DFT results

CrGaSe<sub>3</sub> (Cmc2<sub>1</sub>, no. 36)
functional: rev-vdW-DF2
conventional cell volume: 446.3 Å³
number of atoms in the cell: 20
volume per atom: 22.32 Å³

DyTaN2 (P63/mmc)
functional: DFT (r2SCAN)
conventional cell volume: 96.32 Å³
number of formula units Z: 2

nitronium nitrate (N<sub>2</sub>O<sub>5</sub>)
functional: r2SCAN+rVV10
conventional cell volume: 158.3 Å³
number of atoms in the cell: 14

Mo2Al (P-3m1)
functional: PET-MAD-S 1.6 (machine-learned potential)
conventional cell volume: 46.01 Å³
number of atoms in the cell: 3

Ga<sub>3</sub>ScO<sub>6</sub> (R3, no. 146)
functional: GFN1-xTB (tight binding)
conventional cell volume (hexagonal axes): 302.3 Å³
number of formula units Z: 3

Ti2N2O (P-3m1)
functional: r2SCAN+D3(BJ)
conventional cell volume: 49.01 Å³
number of formula units Z: 1

Ba<sub>3</sub>MoN<sub>4</sub> (Pbca, no. 61)
functional: B3LYP
conventional cell volume (64 atoms): 1448 Å³

Sr<sub>2</sub>SiGeO<sub>6</sub> (Fm-3m, no. 225)
functional: MS0
conventional cell volume: 419.4 Å³
number of formula units Z: 4